Q: What does r2SCAN+rVV10 give for Ba2As2Se5 (P2_1, #4)?
A: The C44 is 17.1 GPa, the C55 is 23.5 GPa, the C66 is 18.5 GPa, the C15 is -2.6 GPa, the C25 is -0.3 GPa and the C35 is -0.3 GPa.